DFT results

With r2SCAN+rVV10, we obtain for SrCaTi2O6 in Pmn2_1 a M_tot of 0.00 μB per formula unit.
With PBE, we obtain for zinc-blende lithium bromide a M_tot per f.u. of 0.00 μ_B.